Computed values

Crystal	Symmetry	Theory	Hole DOS effective mass [m0]	Effective density of states in the valence band at room temperature [cm⁻³]	E(VB) − E(VB−1) [eV]
C12H12CdI2N2	C2/c	r2SCAN+rVV10	4.9	2.8e+20	0.00
SnSiS3	P21/c	r2SCAN+rVV10	1.7	5.6e+19	0.02